[MACE-MPA-0 (machine-learned potential)] CoAgNi4Al8 (#10): Hill-averaged shear modulus GH = 71.75 GPa, aggregate Young's modulus Y (VRH) = 182.2 GPa, VRH Poisson's ratio = 0.269, longitudinal sound velocity vl (polycrystalline) = 6.545 km/s, transverse acoustic velocity vT in polycrystalline form = 3.677 km/s, θD^el = 507.9 K
[PBEsol] SrPdCl6 (#148): Hill-averaged shear modulus GH = 9.03 GPa, aggregate Young's modulus Y (VRH) = 24.33 GPa, second-order elastic constant C11 = 38.83 GPa, second-order elastic constant C12 = 17.74 GPa, second-order elastic constant C13 = 20.23 GPa
[PET-OMAD-S (machine-learned potential)] CsRb2As (#225): Hill-averaged shear modulus GH = 7.29 GPa, aggregate Young's modulus Y (VRH) = 18.61 GPa, second-order elastic constant C11 = 18.95 GPa, second-order elastic constant C12 = 11.27 GPa, second-order elastic constant C44 = 11.19 GPa, VRH Poisson's ratio = 0.276
[AM05] NaBC (#187): Hill-averaged shear modulus GH = 110.3 GPa, aggregate Young's modulus Y (VRH) = 261.6 GPa, second-order elastic constant C11 = 494.0 GPa, second-order elastic constant C12 = 74.18 GPa, second-order elastic constant C13 = 2.69 GPa, second-order elastic constant C33 = 219.3 GPa
[MACE-MPA-0 (machine-learned potential)] WCo5Pd2 (#69): Hill-averaged shear modulus GH = 92.17 GPa, aggregate Young's modulus Y (VRH) = 238.5 GPa, VRH Poisson's ratio = 0.294, longitudinal sound velocity vl (polycrystalline) = 5.263 km/s, transverse acoustic velocity vT in polycrystalline form = 2.844 km/s, θD^el = 406.2 K
[PET-MAD-S 1.6+D3(BJ) (machine-learned potential)] Ca3SeC3 (#187): Hill-averaged shear modulus GH = 37.19 GPa, aggregate Young's modulus Y (VRH) = 93.55 GPa, second-order elastic constant C11 = 117.9 GPa, second-order elastic constant C12 = 59.20 GPa, second-order elastic constant C13 = 23.90 GPa, second-order elastic constant C33 = 131.2 GPa
[PET-OMat-S (machine-learned potential)] CrTi2SiC4 (#156): Hill-averaged shear modulus GH = 65.29 GPa, aggregate Young's modulus Y (VRH) = 173.6 GPa, second-order elastic constant C11 = 291.2 GPa, second-order elastic constant C12 = 132.6 GPa, second-order elastic constant C13 = 124.1 GPa, second-order elastic constant C33 = 206.2 GPa
[PET-OMAD-S (machine-learned potential)] MgSO4 (Cmcm): Hill-averaged shear modulus GH = 51.87 GPa, aggregate Young's modulus Y (VRH) = 124.7 GPa, VRH Poisson's ratio = 0.202, longitudinal sound velocity vl (polycrystalline) = 6.811 km/s, transverse acoustic velocity vT in polycrystalline form = 4.161 km/s, θD^el = 612.9 K
[SevenNet-l3i5 (machine-learned potential)] ScPdGa (#62): Hill-averaged shear modulus GH = 12.43 GPa, aggregate Young's modulus Y (VRH) = 35.85 GPa, VRH Poisson's ratio = 0.442, longitudinal sound velocity vl (polycrystalline) = 4.163 km/s, transverse acoustic velocity vT in polycrystalline form = 1.341 km/s, θD^el = 174.4 K
[PBEsol] SrCd2PbTeSe3 (Pm): Hill-averaged shear modulus GH = 13.45 GPa, aggregate Young's modulus Y (VRH) = 36.33 GPa, VRH Poisson's ratio = 0.350, longitudinal sound velocity vl (polycrystalline) = 3.132 km/s, transverse acoustic velocity vT in polycrystalline form = 1.504 km/s
[PET-OMAD-S (machine-learned potential)] BaPdZn2 (#160): Hill-averaged shear modulus GH = 18.02 GPa, aggregate Young's modulus Y (VRH) = 48.03 GPa, second-order elastic constant C11 = 98.08 GPa, second-order elastic constant C12 = 52.69 GPa, second-order elastic constant C13 = 18.89 GPa, second-order elastic constant C33 = 70.70 GPa
[r2SCAN] K2ZrPoO6 (#225): Hill-averaged shear modulus GH = 99.59 GPa, aggregate Young's modulus Y (VRH) = 244.2 GPa, second-order elastic constant C11 = 335.7 GPa, second-order elastic constant C12 = 54.86 GPa, second-order elastic constant C44 = 78.91 GPa
[rigid-ion Morse (force field)] MnCr2SnO6 (#146): Hill-averaged shear modulus GH = 92.50 GPa, aggregate Young's modulus Y (VRH) = 238.6 GPa, second-order elastic constant C11 = 323.1 GPa, second-order elastic constant C12 = 137.1 GPa, second-order elastic constant C13 = 125.0 GPa, second-order elastic constant C33 = 285.1 GPa
[MACE-MPA-0 (machine-learned potential)] ZrNi6Si4 (P-6m2): Hill-averaged shear modulus GH = 79.08 GPa, aggregate Young's modulus Y (VRH) = 206.0 GPa, second-order elastic constant C11 = 270.9 GPa, second-order elastic constant C12 = 120.1 GPa, second-order elastic constant C13 = 135.8 GPa, second-order elastic constant C33 = 238.8 GPa
[PET-MAD-S 1.6 (machine-learned potential)] Mg3ZnS2Te2 (Pmm2): Hill-averaged shear modulus GH = 19.95 GPa, aggregate Young's modulus Y (VRH) = 52.49 GPa, maximum phonon frequency at Γ (simulation cell) = 333.0 1/cm, VRH Poisson's ratio = 0.315, longitudinal sound velocity vl (polycrystalline) = 4.563 km/s, transverse acoustic velocity vT in polycrystalline form = 2.370 km/s
[PET-OMat-S (machine-learned potential)] Pt2NiSn (#123): Hill-averaged shear modulus GH = 66.64 GPa, aggregate Young's modulus Y (VRH) = 178.2 GPa, maximum phonon frequency at Γ (simulation cell) = 207.0 1/cm, VRH Poisson's ratio = 0.337, longitudinal sound velocity vl (polycrystalline) = 4.233 km/s, transverse acoustic velocity vT in polycrystalline form = 2.098 km/s
[MACE-MPA-0+D3(BJ) (machine-learned potential)] GaAlNP (#156): Hill-averaged shear modulus GH = 40.94 GPa, aggregate Young's modulus Y (VRH) = 107.1 GPa, second-order elastic constant C11 = 141.3 GPa, second-order elastic constant C12 = 66.36 GPa, second-order elastic constant C13 = 57.73 GPa, second-order elastic constant C33 = 197.6 GPa
[PET-MAD-S 1.6 (machine-learned potential)] TiPtAuCu (#119): Hill-averaged shear modulus GH = 53.68 GPa, aggregate Young's modulus Y (VRH) = 145.8 GPa, second-order elastic constant C11 = 206.1 GPa, second-order elastic constant C12 = 142.9 GPa, second-order elastic constant C13 = 149.3 GPa, second-order elastic constant C33 = 255.1 GPa
[PBEsol] Be2Ge2P3Bi (#5): Hill-averaged shear modulus GH = 52.48 GPa, aggregate Young's modulus Y (VRH) = 128.1 GPa, VRH Poisson's ratio = 0.220, longitudinal sound velocity vl (polycrystalline) = 5.422 km/s, transverse acoustic velocity vT in polycrystalline form = 3.247 km/s, θD^el = 398.1 K
[EAM (force field)] TaNi2Cu (#47) (remark: doubtful: it relaxed to a cell whose proportions differ from the given one's by over 8%): Hill-averaged shear modulus GH = 64.01 GPa, aggregate Young's modulus Y (VRH) = 169.2 GPa, VRH Poisson's ratio = 0.322, longitudinal sound velocity vl (polycrystalline) = 4.461 km/s, transverse acoustic velocity vT in polycrystalline form = 2.288 km/s, θD^el = 330.7 K
[LDA] In2PSb (#160): Hill-averaged shear modulus GH = 25.14 GPa, aggregate Young's modulus Y (VRH) = 65.50 GPa, second-order elastic constant C11 = 92.17 GPa, second-order elastic constant C12 = 39.84 GPa, second-order elastic constant C13 = 32.54 GPa, second-order elastic constant C33 = 104.3 GPa
[PET-OMat-S (machine-learned potential)] Co2Ni2SnGe (#26): Hill-averaged shear modulus GH = 44.44 GPa, aggregate Young's modulus Y (VRH) = 122.0 GPa, VRH Poisson's ratio = 0.373, longitudinal sound velocity vl (polycrystalline) = 4.883 km/s, transverse acoustic velocity vT in polycrystalline form = 2.199 km/s, θD^el = 315.3 K
[PET-OMAD-S (machine-learned potential)] SrAg2GaAl (#44) (remark: doubtful: it relaxed to a cell whose proportions differ from the given one's by over 8%): Hill-averaged shear modulus GH = 17.29 GPa, aggregate Young's modulus Y (VRH) = 47.30 GPa, VRH Poisson's ratio = 0.368, longitudinal sound velocity vl (polycrystalline) = 3.641 km/s, transverse acoustic velocity vT in polycrystalline form = 1.664 km/s, θD^el = 201.5 K
[PBEsol] Sc4AsN3 (#221): Hill-averaged shear modulus GH = 115.0 GPa, aggregate Young's modulus Y (VRH) = 275.8 GPa, maximum phonon frequency at Γ (simulation cell) = 488.8 1/cm, VRH Poisson's ratio = 0.200, longitudinal sound velocity vl (polycrystalline) = 8.197 km/s, transverse acoustic velocity vT in polycrystalline form = 5.021 km/s
[PET-OMat-S (machine-learned potential)] BaZnSiGe2 (#107): Hill-averaged shear modulus GH = 24.94 GPa, aggregate Young's modulus Y (VRH) = 64.86 GPa, second-order elastic constant C11 = 82.68 GPa, second-order elastic constant C12 = 48.22 GPa, second-order elastic constant C13 = 34.11 GPa, second-order elastic constant C33 = 88.99 GPa
[PET-MAD-S 1.6 (machine-learned potential)] SnSi2CGe2 (#44): Hill-averaged shear modulus GH = 52.20 GPa, aggregate Young's modulus Y (VRH) = 132.1 GPa, VRH Poisson's ratio = 0.265, Vickers hardness HV from an empirical formula = 7.882 GPa, longitudinal sound velocity vl (polycrystalline) = 5.824 km/s, transverse acoustic velocity vT in polycrystalline form = 3.292 km/s
[SevenNet-l3i5 (machine-learned potential)] Y3ZrO (#221): Hill-averaged shear modulus GH = 27.73 GPa, aggregate Young's modulus Y (VRH) = 75.25 GPa, second-order elastic constant C11 = 117.5 GPa, second-order elastic constant C12 = 72.69 GPa, second-order elastic constant C44 = 31.97 GPa, VRH Poisson's ratio = 0.357
[PET-OMAD-S (machine-learned potential)] CdBe2Se3 (#9): Hill-averaged shear modulus GH = 33.16 GPa, aggregate Young's modulus Y (VRH) = 85.02 GPa, maximum phonon frequency at Γ (simulation cell) = 516.1 1/cm, VRH Poisson's ratio = 0.282, longitudinal sound velocity vl (polycrystalline) = 4.637 km/s, transverse acoustic velocity vT in polycrystalline form = 2.555 km/s
[PBEsol] BaSrGe (#216): Hill-averaged shear modulus GH = 12.26 GPa, aggregate Young's modulus Y (VRH) = 31.60 GPa, second-order elastic constant C11 = 51.26 GPa, second-order elastic constant C12 = 11.65 GPa, second-order elastic constant C44 = 8.81 GPa, VRH Poisson's ratio = 0.288
[SevenNet-0 (machine-learned potential)] MgHgS2 (#156): Hill-averaged shear modulus GH = 15.64 GPa, aggregate Young's modulus Y (VRH) = 42.46 GPa, second-order elastic constant C11 = 71.85 GPa, second-order elastic constant C12 = 43.41 GPa, second-order elastic constant C13 = 34.51 GPa, second-order elastic constant C33 = 77.47 GPa
[PET-OMAD-S (machine-learned potential)] TaCuGa2 (P4/mmm): Hill-averaged shear modulus GH = 65.42 GPa, aggregate Young's modulus Y (VRH) = 169.6 GPa, second-order elastic constant C11 = 204.8 GPa, second-order elastic constant C12 = 103.7 GPa, second-order elastic constant C13 = 101.8 GPa, second-order elastic constant C33 = 224.0 GPa
[LDA] CdZnO2 (#115): Hill-averaged shear modulus GH = 25.59 GPa, aggregate Young's modulus Y (VRH) = 72.31 GPa, second-order elastic constant C11 = 186.7 GPa, second-order elastic constant C12 = 90.22 GPa, second-order elastic constant C13 = 132.5 GPa, second-order elastic constant C33 = 169.8 GPa